## Ir6 Mg5 Zr1 [Cmmm, orthorhombic]
r²SCAN results
average Bader volume of Mg: 4.8 Å³
average Bader volume of Zr: 11.5 Å³
average Bader volume of Ir: 24.5 Å³

## Ba2 Ca1 Pt1 Sr1 [P4/mmm, tetragonal]
r²SCAN results
average Bader volume of Ba: 39.1 Å³
average Bader volume of Sr: 67.7 Å³
average Bader volume of Ca: 34.2 Å³
average Bader volume of Pt: 50.1 Å³